When electron transport in Ba3 Bi1 Na1 O6 [#167] is calculated with HSE06 + SOC, the largest ratio of power factor to scattering time at 300 K is 2.9 ×10¹⁰ W/(m K² s), the largest ratio of power factor to scattering time at 600 K is 7.5 ×10¹⁰ W/(m K² s) and the largest ratio of power factor to scattering time at 900 K is 12 ×10¹⁰ W/(m K² s).
We ran r2SCAN+U on Ge1 Ni2 O5 Zn1 [#194] and found that its ΔEf is -1.4 eV/atom.
When Pt3 Si1 [#140] is calculated with DFT (r2SCAN), the perceptual lightness L* is 79, the CIE a* is -1, the CIE b* is 4 and the chroma C* is 4.
When Fm-3m Ag(100) on P-4m2 AlInAs2(112) [zincblende (110)], fit 4 is calculated with r2SCAN+rVV10 (remark: this method failed a lab check: work of separation), the work of separation is 1.15 J m-2.
When electron transport in O2 Rb1 Sm1 [#166] is calculated with hybrid DFT (HSE06), the absolute Seebeck coefficient S(T = 600 K) at doping level N = 1e+18 cm⁻³ is -619 μV K⁻¹, the absolute Seebeck coefficient S(T = 600 K) at doping level N = 1e+19 cm⁻³ is -421 μV K⁻¹, the absolute Seebeck coefficient S(T = 600 K) at doping level N = 1e+20 cm⁻³ is -229 μV K⁻¹ and the absolute Seebeck coefficient S(T = 600 K) at doping level N = 1e+21 cm⁻³ is -80 μV K⁻¹.
When Ag3 Na1 O2 [#72] is calculated with DFT (r2SCAN), the vibrational Helmholtz free energy at 50 K is 40 meV per atom, the vibrational Helmholtz free energy at 100 K is 35 meV per atom, the vibrational Helmholtz free energy at 200 K is 15 meV per atom, the vibrational Helmholtz free energy at 298 K is -14 meV per atom, the vibrational Helmholtz free energy at 600 K is -145 meV per atom and the vibrational Helmholtz free energy at 1000 K is -377 meV per atom.
When Co2 Cs3 F9 Pb1 [#164] is calculated with r2SCAN+U, the mean Bader charge on cesium atoms is 0.91 e, the mean Bader charge on lead atoms is 1.58 e, the mean Bader charge on cobalt atoms is 1.54 e and the mean Bader charge on fluorine atoms is -0.82 e.
When NaLiBaGeS4 [I-4] is calculated with r2SCAN shifted to the HSE06 gap, the real part of the refractive index at 589 nm with the electric field perpendicular to c is 2.18 and the refractive index nc at 589 nm is 2.17.